DFT results

compound, symmetry, method, specific heat cv at 298 K [J/(g K)]
K₂Li₁₄Pb₃O₁₄, "Immm, No. 71", DFT-r2SCAN, 0.611